C10H16Cl3N5Os [C2/c] by r2SCAN+SOC → magnitude of the valence-band spin splitting 0.00 meV, VB spin-splitting coefficient α 0.00 eV Å, conduction-band spin splitting 0.00 meV, spin-splitting coefficient αCB 0.00 eV Å
Ni₂MnF₆ [No. 162] by r2SCAN+U and HSE06 → static k value 5.9
FeGeP₆ [No. 12] by r2SCAN → plasma energy 1.08 eV, vF,rms 2.92 ×10⁵ m/s, ρ·λ 134 ×10⁻¹⁶ Ω m², ωp,min 0.81 eV, maximum plasma frequency 1.39 eV, ρλ product along the best axis 88.8 ×10⁻¹⁶ Ω m²
strontium pyroniobate (Sr₂Nb₂O₇) [No. 12] by r2SCAN → harmonic mean of the directional hole effective masses 1.992 mₑ